Mg4Sn3S7 in Imm2, at 1 GPa by r²SCAN+D3(BJ)-ATM → theoretical smallest valence-to-conduction band gap at the same k-point 0.817 eV
half-Heusler lithium zinc arsenide in #216, -2% uniaxial strain along [110] by PBEsol → theoretical smallest valence-to-conduction band gap at the same k-point 0.634 eV; vs measured: unstrained LiZnAs (F-43m): band gap 1.51 eV